First-principles data

Sc3MgN (C2/m) by DFT-r2SCAN -> unit cell volume (20 atoms) 380.6 Å³
tetragonal Cd4Pt (I4/m) by r2SCAN+D3(BJ) -> cell volume (10 atoms) 185.3 Å³, volume per atom 18.53 Å³
monoclinic Cd2MgCaBa2P2As2 (Cm) by DFT-PBEsol -> unit cell volume (20 atoms) 508.8 Å³
CdTiO3 (Pnma) by DFT-PBEsol -> cell volume (Z = 4) 217.5 Å³